DFT results

## orthorhombic Mn<sub>3</sub>Pt<sub>4</sub>Cu (Pmmm)
r2SCAN+SOC results
copper orbital moment m<sub>orb</sub> for S ∥ a: 0.003 Bohr magnetons
copper orbital moment m<sub>orb</sub> for S ∥ c: 0.007 Bohr magnetons

## tetragonal MnCoSn<sub>4</sub> (I422)
r2SCAN+SOC results
cobalt orbital moment m<sub>orb</sub> for S ∥ c: 0.083 Bohr magnetons
cobalt orbital moment m<sub>orb</sub> for S ∥ a: 0.084 Bohr magnetons

## hexagonal CoRu<sub>7</sub> (P-6m2)
r2SCAN+SOC results
cobalt orbital moment m<sub>orb</sub> for S ∥ a: 0.058 Bohr magnetons
cobalt orbital moment m<sub>orb</sub> for S ∥ c: 0.064 Bohr magnetons

## CoCrS2 (P-4m2)
r2SCAN+SOC results
cobalt orbital moment m<sub>orb</sub> for S ∥ a: 0.071 Bohr magnetons

## La2MnGa10 (I4/mmm)
r2SCAN+SOC results
lanthanum orbital moment m<sub>orb</sub> for S ∥ c: -0.002 Bohr magnetons

## tetragonal Cu<sub>3</sub>FeS<sub>4</sub> (I-42m)
r2SCAN+SOC results
sulfur orbital moment m<sub>orb</sub> for S ∥ c: -0.003 Bohr magnetons
sulfur orbital moment m<sub>orb</sub> for S ∥ a: -0.003 Bohr magnetons

## orthorhombic V<sub>2</sub>Rh<sub>3</sub>Pt<sub>3</sub> (Pmmm)
r2SCAN+SOC results
vanadium orbital moment m<sub>orb</sub> for S ∥ c: 0.005 Bohr magnetons

## NaTl2V3F12 (R-3m)
r2SCAN+SOC results
vanadium orbital moment m<sub>orb</sub> for S ∥ c: -0.044 Bohr magnetons
vanadium orbital moment m<sub>orb</sub> for S ∥ a: -0.027 Bohr magnetons

## tetragonal Cu<sub>2</sub>ZnMnS<sub>4</sub> (I-42m)
r2SCAN+SOC results
copper orbital moment m<sub>orb</sub> for S ∥ c: 0.028 Bohr magnetons
copper orbital moment m<sub>orb</sub> for S ∥ a: 0.030 Bohr magnetons

## orthorhombic Mn<sub>3</sub>Pd<sub>4</sub>Cu (Fmmm)
r2SCAN+SOC results
copper orbital moment m<sub>orb</sub> for S ∥ c: 0.007 Bohr magnetons
copper orbital moment m<sub>orb</sub> for S ∥ a: 0.007 Bohr magnetons

## monoclinic Li<sub>2</sub>TiV<sub>2</sub>S<sub>6</sub> (C2/m)
r2SCAN+SOC results
m<sub>orb</sub>(Ti) for M ∥ b: -0.003 Bohr magnetons
m<sub>orb</sub>(V) for M ∥ b: -0.030 Bohr magnetons

## tetragonal CrNiIr<sub>2</sub> (I4/mmm)
r2SCAN+SOC results
nickel orbital moment m<sub>orb</sub> for S ∥ c: 0.050 Bohr magnetons
chromium orbital moment m<sub>orb</sub> for S ∥ a: 0.036 Bohr magnetons